| Compound | Functional | RPA relative energy of the rock-salt structure [meV/atom] | Magnitude of the RPA total-energy difference relative to the rocksalt (B1) phase [meV/atom] |
|---|---|---|---|
| zinc-blende GeSi | the RPA on a second structure type (on r²SCAN's orbitals) | 453 | 453 |